DFT results

K2SnCl4I2 in I4/mmm, tetragonal was studied in r2SCAN meta-GGA, where its unit cell volume equals 601.7 Å³, its number of atoms in the cell equals 18 and its volume per atom equals 33.43 Å³.